Computed values

When InAuNi₂ in P4/mmm, #123 is calculated with HSE12s, the unit cell volume (Z = 1) is 57.20 Å³.

When AuCaSi₂ in P6₃/mmc, #194 is calculated with MACE-MPA-0 (machine-learned potential), the unit cell volume (Z = 2) is 161.4 Å³.

We ran r2SCAN meta-GGA on YCuSTe in P21/c and found that its unit cell volume is 347.8 Å³ and its number of formula units Z is 4.

We ran MACE-MPA-0 (machine-learned potential) on Rh₄ZnMgO₈ in F4̄3m, #216 and found that its unit cell volume (56 atoms) is 648.8 Å³ and its volume per atom is 11.59 Å³.

When In2NAs in Pmm2 is calculated with PET-OMAD-S+D3(BJ) (machine-learned potential), the unit cell volume (Z = 3) is 247.1 Å³.

When ZnCo₂MnC in P4/mmm, #123 is calculated with r2SCAN meta-GGA, the conventional cell volume (Z = 1) is 55.30 Å³.

When zinc telluride is calculated with DFT-LDA, the cell volume V (8 atoms) is 222.5 Å³ and the volume per atom is 27.82 Å³.

We ran SOGGA11 on LiNi₄Sb in C2/m, #12 and found that its cell volume (Z = 2) is 158.2 Å³.